First-principles data

Within PET-OMat-S+D3(BJ) (machine-learned potential), Ag2KPTe4 [I-42m, no. 121] (remark: doubtful: it relaxed to a cell whose proportions differ from the given one's by over 8%) is found to have a cell volume V of 486.7 Å³ and a number of formula units Z of 2.
rocksalt PaAs was studied in PBE, where its cell volume V equals 194.0 Å³ and its number of atoms in the cell equals 8.